Task: estimate the r²SCAN+rVV10 result for monoclinic LaCe3Th2P6 in C2/m.
Answer: magnetic moment per formula unit 0.00 μB

Q: What does DFT (r2SCAN) give for orthorhombic Cr2FeAl in Pmmm (remark: doubtful: it relaxed to a cell whose proportions differ from the given one's by over 8%; another spin order may be lower)?
A: The magnetic moment per formula unit is 1.56 μB.

Task: estimate the r²SCANh result for Zn8Ga15TiO32 in R-3m (remark: the magnetic order is undecided).
Answer: magnetic moment per formula unit 1.00 μB

Task: estimate the r²SCAN+rVV10 result for orthorhombic Ba2GeSe4 in Pnma.
Answer: magnetic moment per formula unit 0.00 μB

Task: estimate the r²SCAN+rVV10 result for tetragonal Lu7Mn9Te32 in P4mm.
Answer: magnetic moment per formula unit 4.80 μB

Q: What does DFT (r2SCAN) give for Ta3Ni2 in I4/mmm?
A: The magnetic moment per formula unit is 0.00 μB.

Q: What does DFT (r2SCAN) give for MgCo2S4 in Fd-3m?
A: The magnetic moment per formula unit is 0.00 μB.

Q: What does DFT (LDA) give for RhNi4 in I4/mmm?
A: The magnetic moment per formula unit is 2.89 μB.

Task: estimate the DFT (PBE) result for cubic NdHfN2 in Fd-3m (remark: 4f moments left out).
Answer: magnetic moment per formula unit 0.00 μB

Q: What does r²SCAN+rVV10 give for KLaTe2 in R-3m?
A: The magnetic moment per formula unit is 0.00 μB.

Task: estimate the DFT (PBE) result for cubic Mg2Pd in Fm-3m.
Answer: magnetic moment per formula unit 0.00 μB

Task: estimate the PBE+U result for CdCuCoF6 in P-31c (remark: another spin order may be lower).
Answer: magnetic moment per formula unit 4.00 μB

Task: estimate the r²SCAN+rVV10 result for Zn3Cr3O8 in R-3m.
Answer: magnetic moment per formula unit 8.00 μB

Task: estimate the r²SCAN+rVV10 result for tetragonal Sr2BiH in P4/nmm.
Answer: magnetic moment per formula unit 0.00 μB

Task: estimate the r²SCAN+rVV10 result for C14H38N8NiO12 in P-1.
Answer: magnetic moment per formula unit 2.00 μB

Task: estimate the vdW-DF-cx result for ZrSiSb in P4/nmm.
Answer: magnetic moment per formula unit 0.00 μB

Q: What does DFT (r2SCAN) give for orthorhombic Zr3SnO in Cmcm?
A: The magnetic moment per formula unit is 0.00 μB.

Q: What does PBE+U give for NaCrGe2O6 in C2/c?
A: The magnetic moment per formula unit is 3.0 μB.

Task: estimate the DFT (r2SCAN) result for orthorhombic YGeSb2 in Cmcm.
Answer: magnetic moment per formula unit 0.00 μB

Task: estimate the DFT (r2SCAN) result for orthorhombic Mn2IrPtAl in Cmmm.
Answer: magnetic moment per formula unit 0.00 μB

Task: estimate the DFT (PBEsol) result for tetragonal MnFe3Ni12 in P4/mmm (remark: another spin order may be lower).
Answer: magnetic moment per formula unit 19.26 μB

Q: What does r²SCAN+rVV10 give for MnSb2Se4 in C2/m?
A: The magnetic moment per formula unit is 0.00 μB.

Q: What does DFT (LDA) give for FePd3 in Pmmm (remark: another spin order may be lower)?
A: The magnetic moment per formula unit is 3.85 μB.

Task: estimate the r²SCAN+rVV10 result for orthorhombic Cs2FeTe2 in Ibam.
Answer: magnetic moment per formula unit 0.00 μB

Task: estimate the PBEsol+SOC result for rhombohedral CeGaO3 in R-3c (remark: other calculations of this phase find no net moment).
Answer: magnetic moment per formula unit 0.93 μB

Task: estimate the DFT (r2SCAN) result for hexagonal La3CuSnS7 in P6_3.
Answer: magnetic moment per formula unit 0.00 μB

Task: estimate the DFT (r2SCAN) result for tetragonal CaN2 in I4/mmm.
Answer: magnetic moment per formula unit 0.00 μB

Q: What does DFT (PBE) give for ZrRu2N3 in I4/mmm (remark: another spin order may be lower)?
A: The magnetic moment per formula unit is 1.27 μB.

Q: What does DFT (r2SCAN) give for hexagonal Zr2CoGa3 in P6_3/mmc?
A: The magnetic moment per formula unit is 2.54 μB.

Task: estimate the optB88-vdW result for cubic Pt4Mn3Al in Im-3m (remark: not the ground state).
Answer: magnetic moment per formula unit 13.01 μB

Q: What does LDA (VWN) give for CdCl2-type CoCl2 in R-3m (remark: other calculations of this phase find no net moment)?
A: The magnetic moment per formula unit is 3.0 μB.

Task: estimate the DFT (r2SCAN) result for cubic CoZrF6 in Fm-3m.
Answer: magnetic moment per formula unit 0.00 μB